Calculated properties

When CrSi2-type TaGe2 is calculated with r2SCANh, the magnetic moment per formula unit is 0.00 μB.
When Ba2BiO4 in Cmce is calculated with r²SCAN, the magnetic moment per formula unit is 0.00 μB.